First-principles data

Compound & Symmetry & lab value & Method & Result \\
\hline
MgV$_{6}$O$_{15}$ & No. 1 & - & r2SCAN+U & energy above the convex hull 49 meV/atom; N(E$_{F}$) 0.05 per eV per atom; unenhanced Sommerfeld coefficient γ 2.4 mJ/(mol K²); ρ$_{calc}$ 3.69 g/cc \\
La3NiRh2In2Sn & Amm2 & - & r2SCAN meta-GGA & energy above the convex hull 4 meV/atom; cohesive energy (E$_{coh}$) 4.70 eV per atom; N(E$_{F}$) 0.61 per eV per atom; unenhanced Sommerfeld coefficient γ 12.87 mJ/(mol K²); ρ$_{calc}$ 8.35 g/cc; energy of formation including the spin-orbit interaction -0.767 eV per atom \\
InSeS & No. 14 & - & r2SCAN+rVV10 & vibrational entropy at 50 K 16.8 J/(mol K); vibrational entropy at 100 K 42.0 J/(mol K); vibrational entropy at 200 K 81.9 J/(mol K); vibrational entropy at 298 K 109.2 J/(mol K); vibrational entropy at 600 K 159.6 J/(mol K); vibrational entropy at 1000 K 197.4 J/(mol K) \\
Ti$_{3}$W$_{3}$Ge$_{2}$Si & No. 189 & - & PBEsol+DMFT & electronic specific heat coefficient 19.098 mJ/(mol K²) \\
U$_{3}$Cu$_{4}$Ge$_{4}$ & No. 71 & - & r2SCAN meta-GGA & energy above the convex hull 0.0 meV/atom; cohesive energy (E$_{coh}$) 4.68 eV per atom; N(E$_{F}$) 0.45 per eV per atom; unenhanced Sommerfeld coefficient γ 11.7 mJ/(mol K²); ρ$_{calc}$ 10.51 g/cc; energy of formation including the spin-orbit interaction -0.362 eV per atom \\
α-cobalt pyrophosphate (Co2P2O7) & No. 14 & - & r2SCAN+U & vibrational entropy at 50 K 10 J/(mol K); vibrational entropy at 100 K 42 J/(mol K); vibrational entropy at 200 K 116 J/(mol K); vibrational entropy at 298 K 179 J/(mol K); vibrational entropy at 600 K 327 J/(mol K); vibrational entropy at 1000 K 454 J/(mol K) \\
In$_{3}$AsSe$_{3}$ & No. 8 & - & r2SCAN+rVV10 & constant-volume heat capacity at 50 K 72.8 J/(mol K); constant-volume heat capacity at 100 K 124.6 J/(mol K); constant-volume heat capacity at 200 K 158.2 J/(mol K); constant-volume heat capacity at 298 K 166.6 J/(mol K); constant-volume heat capacity at 600 K 172.9 J/(mol K); constant-volume heat capacity at 1000 K 173.6 J/(mol K) \\
Sc$_{3}$Cu$_{8}$Ag & No. 156 & - & r2SCAN meta-GGA & energy above the convex hull 9 meV/atom; cohesive energy (E$_{coh}$) 4.06 eV per atom; N(E$_{F}$) 0.68 per eV per atom; unenhanced Sommerfeld coefficient γ 19.2 mJ/(mol K²); ρ$_{calc}$ 7.26 g/cc \\
NbRh$_{2}$Pt & No. 123 & - & r2SCAN meta-GGA & energy above the convex hull 0.0 meV/atom; cohesive energy (E$_{coh}$) 6.40 eV per atom; N(E$_{F}$) 0.72 per eV per atom; unenhanced Sommerfeld coefficient γ 6.76 mJ/(mol K²); ρ$_{calc}$ 13.84 g/cc; energy of formation including the spin-orbit interaction -0.647 eV per atom \\
monoclinic potassium chlorate (KClO3) & - & heat capacity = 100.3 J/(mol K) (298 K) & r2SCAN meta-GGA & constant-volume heat capacity at 50 K 37.0 J/(mol K); constant-volume heat capacity at 100 K 61.5 J/(mol K); constant-volume heat capacity at 200 K 80.5 J/(mol K); constant-volume heat capacity at 298 K 93.0 J/(mol K); constant-volume heat capacity at 600 K 112.5 J/(mol K); constant-volume heat capacity at 1000 K 119.5 J/(mol K) \\
KTe$_{3}$O$_{6}$F & No. 148 & - & r2SCAN meta-GGA & constant-volume heat capacity at 50 K 58 J/(mol K); constant-volume heat capacity at 100 K 119 J/(mol K); constant-volume heat capacity at 200 K 188 J/(mol K); constant-volume heat capacity at 298 K 223 J/(mol K); constant-volume heat capacity at 600 K 258 J/(mol K); constant-volume heat capacity at 1000 K 268 J/(mol K) \\
Co$_{2}$Ag$_{2}$CuIr & No. 12 & - & PBEsol+DMFT & electronic specific heat coefficient 102.90 mJ/(mol K²) \\